[r²SCAN with HSE06 band edges] SrSi7N10 (Pc), substitutional P impurity at the Si site, 2a site, fractional coordinates 0.65, 0.38, 0.28, growth limit where the defect forms most readily (remark: further charges may be stable): formation energy with Fermi level at valence band top (charge +1) = -1.67 eV, formation energy with Fermi level at valence band top (charge -1) = 6.67 eV
[r²SCAN+rVV10] MnGa(001) grown on CoAl2O4(100): shortest distance across = 2.01 Å
[DFT-r2SCAN] YPd3S4 (Pm-3n), (100)-oriented surface, terminated by half a layer of YPd2, with PdS4 beneath: work function = 4.0 eV
[DFT-r2SCAN] Pt3Sn2Ge2 (C2/m): permittivity at 633 nm (ε1) = -9.4, permittivity at 633 nm (ε2) = 23
[DFT-r2SCAN] Al4NAs3 (Pmm2): theoretical band gap = 0.0 eV
[DFT-r2SCAN] Rb2MnH5 (P4/mmm): volume = 18 Å³ per atom
[DFT-r2SCAN] Ba4N12Te (R-3): shear modulus = 18.9 GPa, Young's modulus = 47.2 GPa, Poisson ratio = 0.25, density = 4.14 g/cm³, hydrostatic bulk modulus = 29.9 GPa, universal anisotropy index = 0.45
[r²SCAN+rVV10] Sr2In2O5(100) grown on GaAs(110): shortest distance across = 1.80 Å
[r²SCAN+rVV10] Y6Sb2TeSe3 (C2/m) (remark: metallic, and in good metals electrons carry most of the heat): bulk over shear modulus = 1.74, longitudinal sound speed = 4.71 km/s, transverse sound speed = 2.69 km/s, mean sound speed = 2.99 km/s, Debye temperature = 299 K, minimum lattice thermal conductivity = 0.63 W/(m K)
[r²SCAN+rVV10] Fr2SeI4 (I4/mmm): electrons per atom (filled shells, Se 4p) = 4.0, band centre from the valence band top (filled shells, Se 4p) = -2.55 eV, electrons per atom (filled shells, I 5p) = 5.4, band centre from the valence band top (filled shells, I 5p) = -1.44 eV
[r²SCAN with hybrid band edges] film of a-Ti2Y2O7 on GaN (remark: a learned potential made the glass): hole barrier = 1.05 eV
[DFT-r2SCAN] Y6C2O2N (C2/m), (131)-oriented surface: work function = 2.4 eV